Ta₃WCN₃ (No. 6) was studied in GGA-PBEsol, where its elastic Debye temperature equals 617.1 K. CuPSe (Pmn21) was studied in GGA-PBEsol, where its elastic Debye temperature equals 268.1 K.